With r2SCAN with the coupling to phonons, we obtain for Mo7Tc (Im-3m) (spin-orbit: if heavy) a Sommerfeld coefficient γ (r2SCAN, SOC-corrected where applicable) of 29.90 mJ/(mol K²).

With HSEsol, we obtain for RbPaS3 (Pnma) an enthalpy of formation of -1.7 eV/atom.

Calculations on Sr3MgSi2O8 (P-3m1) with r2SCAN meta-GGA yield a G-modulus of 69.9 GPa, a modulus of elasticity in tension of 173 GPa, a Poisson ratio (ν) of 0.24, a calculated density of 4.40 g/cc, a bulk modulus B of 110 GPa and a universal anisotropy of 0.35.

With r2SCAN meta-GGA, we obtain for Rh3VS4 (P-43m) (for T = 600 K) a phonon frequency below which 50% of the heat is carried for a grain size of 100 nm of 41 1/cm and a phonon frequency below which 90% of the heat is carried for a grain size of 100 nm of 141 1/cm.

With r2SCAN+U, we obtain for MgMnSnO4 (Imma) a splitting between the top valence band and the next same-spin band of 0.00 eV.

With DFT (PBEsol), we obtain for WTi4 (C2/m) a softest optical mode frequency at q = 0 (negative if unstable) of 105.8 1/cm.

Calculations on rutile SnO2 (P42/mnm) (+1.2% shear strain between [001] and [110]) with HISS yield a softest optical mode frequency at q = 0 (negative if unstable) of 139.8 1/cm.

With r2SCAN meta-GGA, we obtain for Zn2CdO3 (Immm) a calculated density of 7.415 g/cc, a ⟨dNN⟩ of 2.123 angstrom, a lattice parameter a of 3.088 angstrom, a unit cell dimension b of 4.500 angstrom, a c of 9.383 angstrom and an average distance from the Zn site to its 6 nearest neighbors of 2.179 angstrom.